Calculated properties

anti-CdI2-type Ta2C
functional: PBEsol + spin-orbit coupling
electron phonon coupling lambda: 0.16
three lowest branches share of lambda: 49 %
superconducting temperature: 0.00 K
superconducting temperature anisotropic: 0.00 K
Sommerfeld coefficient with phonon enhancement: 1.7 mJ/(K² mol of formula units)
states of both spins at Fermi level: 0.21 per eV per atom
lab value: superconducting temperature 3.26 K

C18H14O2S2 (P-1)
functional: HSE06+D3
computed band gap: 1.6 eV

PdTeI2 (P-1)
functional: r²SCAN + spin-orbit coupling
remark: The undoped crystal's own electrons and holes change the coefficient by 10 μV/K or more up to 10¹⁸ per cm³ at 300 K, up to 10²⁰ at 600 K and up to 10²⁰ at 900 K, and the second set's often at heavier doping and lower temperature too. Those values, of which some even have their sign reversed, hang on the gap, and on giving electrons and holes the same relaxation time. r2SCAN usually makes a gap too narrow. HSE06 gives these bands a gap of 0.49 eV
undoped conductivity over relaxation time (third, 300 K): 0.037 ×10¹⁸ per Ω m s
undoped conductivity over relaxation time (third, 600 K): 0.53 ×10¹⁸ per Ω m s
undoped conductivity over relaxation time (third, 900 K): 1.7 ×10¹⁸ per Ω m s

Cd3SeS2 (Fdd2), Se antisite on the Cd site, site 16b at 0.01 0.08 0.5, in the growth that favours it most
functional: r²SCAN+rVV10 with HSE06 band edges
formation energy with Fermi level in mid gap: 1.65 eV